At the HSE06 level, C30H20Co2N6O8 (P-1) shows a computed bandgap energy of 3.24 eV.

At the r2SCAN level, VNiP8 (P-31c, no. 163) shows a computed bandgap energy of 0.00 eV.